First-principles data

Calculations on Ba2CuUO6 (I4/m) with r2SCAN+U yield a density of 7.50 g/cm³ and an energy above competing phases of 22 meV/atom.
With DFT-PBE, we obtain for orthorhombic lithium thallium tantalum sulfide LiTl<sub>2</sub>TaS<sub>4</sub> (Ama2, No. 40) a density of 5.59 g/cm³ and a cohesive energy of 4.09 eV/atom.
Calculations on monoclinic cesium sodium lanthanum phosphide Cs<sub>2</sub>NaLaP<sub>2</sub> (P2<sub>1</sub>/m, No. 11) with DFT (r2SCAN) yield a density of 3.78 g/cm³, an energy above competing phases of 36 meV/atom and a cohesive energy of 3.02 eV/atom.
With DFT (r2SCAN), we obtain for tetragonal strontium disulfide (I4/mcm, No. 140) a density of 3.49 g/cm³, an energy above competing phases of 22 meV/atom and a cohesive energy of 4.19 eV/atom.
Calculations on monoclinic potassium sodium fluoride KNa<sub>4</sub>F<sub>5</sub> (C2/m, No. 12) with r2SCAN+U yield a density of 2.79 g/cm³ and an energy above competing phases of 34 meV/atom.
With DFT (r2SCAN), we obtain for hexagonal niobium nitride Nb<sub>7</sub>N<sub>12</sub> (P-6, No. 174) a density of 7.43 g/cm³, an energy above competing phases of 203 meV/atom, a cohesive energy of 6.25 eV/atom and a states at Fermi level of 0.22 per eV per atom.
With DFT-PBE, we obtain for rhombohedral beryllium titanium nitride Be<sub>2</sub>Ti<sub>3</sub>N<sub>4</sub> (R-3m, No. 166) a density of 4.69 g/cm³, an energy above competing phases of 86 meV/atom, a cohesive energy of 6.29 eV/atom and a states at Fermi level of 0.37 per eV per atom.
Calculations on orthorhombic tungsten molybdenum selenide WMoSe<sub>4</sub> (Pmm2, No. 25) with r2SCAN+D4 yield a density of 7.22 g/cm³.
Calculations on tetragonal cesium cadmium ruthenium telluride Cs<sub>2</sub>CdRuTe<sub>4</sub> (I-42m, No. 121) with r2SCAN+rVV10 yield a density of 5.48 g/cm³, an energy above competing phases of 284 meV/atom and a cohesive energy of 3.00 eV/atom.
Calculations on FeVF8 (C2/m) with r2SCAN+rVV10 yield a density of 2.99 g/cm³, an energy above competing phases of 16 meV/atom and a cohesive energy of 4.51 eV/atom.
Calculations on tetragonal niobium molybdenum telluride NbMoTe (P4/nmm, No. 129) with r2SCAN+rVV10 yield a density of 8.44 g/cm³, a cohesive energy of 5.28 eV/atom and a states at Fermi level of 0.50 per eV per atom.
Calculations on tetragonal cesium lithium manganese chloride Cs<sub>2</sub>LiMnCl<sub>6</sub> (P4/mmm, No. 123) with r2SCAN+U+rVV10 yield a density of 3.48 g/cm³ and an energy above competing phases of 20 meV/atom.
Calculations on tetragonal barium cadmium antimonide BaCd<sub>2</sub>Sb<sub>2</sub> (I4/mmm, No. 139) with HSEsol yield a density of 6.72 g/cm³ and an energy above competing phases of 54 meV/atom.
With DFT (r2SCAN), we obtain for cubic intermetallic RaAg (Pm-3m, No. 221) a density of 7.47 g/cm³, an energy above competing phases of 70 meV/atom, a cohesive energy of 2.30 eV/atom and a states at Fermi level of 1.03 per eV per atom.
With DFT (r2SCAN), we obtain for tetragonal europium(III) oxyiodide (P4/nmm, No. 129) a density of 6.33 g/cm³, an energy above competing phases of -77 meV/atom, a cohesive energy of 4.58 eV/atom and a states at Fermi level of 0.73 per eV per atom.
Calculations on orthorhombic lutetium hafnium oxide Lu<sub>2</sub>HfO<sub>5</sub> (Cmcm, No. 63) with DFT (r2SCAN) yield a density of 8.52 g/cm³, an energy above competing phases of 33 meV/atom and a cohesive energy of 7.47 eV/atom.